First-principles data

Compound & Symmetry & System & Functional & Remark & Result \\
\hline
Sc7In3N2 & Cmmm & - & r2SCAN meta-GGA & - & Sc-3d N(E$_F$) per eV per Sc atom 0.71; In-5s N(E$_F$) per eV per In atom 0.013; In-5p N(E$_F$) per eV per In atom 0.13; N-2p N(E$_F$) per eV per N atom 0.021 \\
La2Pd4BiAs3 & P-4m2 & - & HSE06 hybrid DFT & - & calculated VBM–CBM gap 0.00 eV \\
InAlP$_2$ & P-4m2, tetragonal & - & r2SCAN meta-GGA & - & linear thermal expansion coefficient α$_a$ at 300 K 4.0 ppm/°C; thermal expansion coefficient along the b axis at 300 K 4.0 ppm/°C; linear thermal expansion coefficient along the c axis at 300 K 4.7 ppm/°C \\
Sr$_2$PtH$_4$ & I4/mmm, tetragonal & (001)-plane biaxial strain: +1% & vdW-DF3-opt1 & - & calculated direct band gap 1.391 eV \\
Ba$_4$Sn$_3$O$_{10}$ & I4/mmm, tetragonal & absolute temperature 600 K & r2SCAN meta-GGA & - & phonon thermal conductivity (κ$_{ph}$) 2.7 W m-1 K-1; lattice thermal conductivity without isotope scattering 2.7 W m-1 K-1; lattice thermal conductivity at a crystallite size of 100 nm 2.3 W m-1 K-1; thermal diffusivity α (lattice only) 1.0 mm²/s; C$_V$ per unit volume 2.61 MJ/(m³ K); heat-capacity-weighted relative anharmonic linewidth (% of phonon frequency) 5.2 \\
RbY$_2$CuS$_4$ & Cmcm, orthorhombic & holes & r2SCAN + SOC & The undoped crystal's own electrons and holes change the coefficient by 10 μV/K or more up to 10¹⁸ per cm³ at 900 K, and the second set's often at heavier doping and lower temperature too. Those values hang on the gap, and on giving electrons and holes the same relaxation time. r2SCAN usually makes a gap too narrow & maximum power factor divided by relaxation time at 300 K 7.2 ×10¹⁰ W/(m K² s); maximum power factor divided by relaxation time at 600 K 23 ×10¹⁰ W/(m K² s); maximum power factor divided by relaxation time at 900 K 35 ×10¹⁰ W/(m K² s) \\
ScPd2Ga2 & P-3m1 & - & PET-OMAD-S (machine-learned potential) & - & frequency of the lowest Γ-point optical mode (negative values denote imaginary frequencies) 103.7 cm^-1 \\
InAl3P2Sb2 & Cm & - & DFT (PBEsol) & - & frequency of the lowest Γ-point optical mode (negative values denote imaginary frequencies) 41.58 cm^-1 \\
Y$_2$Sc$_3$Se$_6$ & C2/m, monoclinic & - & r2SCAN meta-GGA & - & shear modulus of elasticity 44.4 GPa; Young's modulus E 110 GPa; Poisson's ratio ν 0.24; calculated density 5.05 g/cm^3; incompressibility K 69.0 GPa; universal anisotropic index 0.84 \\
MgHfPdZn & F-43m, cubic & - & r2SCAN meta-GGA & - & shear modulus of elasticity 45.6 GPa; Young's modulus E 121 GPa; Poisson's ratio ν 0.33; calculated density 9.16 g/cm^3; incompressibility K 118 GPa; universal anisotropic index 1.4 \\
C9H9CrNO7 & Cc & - & r2SCAN+rVV10 & - & formation energy from the elements -0.55 eV per atom \\
MnCu$_3$Al$_4$ & P4/mmm, tetragonal & - & r2SCAN meta-GGA & - & formation energy from the elements -0.23 eV per atom \\
K2MnFeCl6 & I4/m & - & r2SCAN+U & - & on-site magnetic moment m_Mn 4.47 Bohr magnetons; on-site magnetic moment m_Fe -3.60 Bohr magnetons \\
BaSrMnS$_3$ & Pnma, orthorhombic & - & r2SCAN+rVV10 & - & size of the Sr NMR quadrupolar coupling C$_Q$ 16.7 MHz; highest pure quadrupole resonance frequency of strontium 2.75 MHz; V$_{zz}$(Mn) -0.81 ×10²¹ V/m²; manganese electric field gradient (EFG) asymmetry parameter 0.50; size of the Mn NMR quadrupolar coupling C$_Q$ 6.48 MHz; highest pure quadrupole resonance frequency of manganese 1.86 MHz \\
NaMnIn$_2$Cl$_5$ & Cmc2$_1$, orthorhombic & - & r2SCAN+U+rVV10 & - & largest sphere-integrated spin magnetisation 4.38 Bohr magnetons; energy of the most stable non-altermagnetic spin configuration with respect to the most stable altermagnetic one -15 meV per magnetic atom \\
Ra$_2$LaPtO$_6$ & Fm-3m, cubic & - & r2SCAN meta-GGA & - & Pt-site μ$_{spin}$ magnitude (incl. SOC) 0.20 Bohr magnetons; net spin moment μ$_S$ from a spin-orbit calculation 0.56 μB per formula unit \\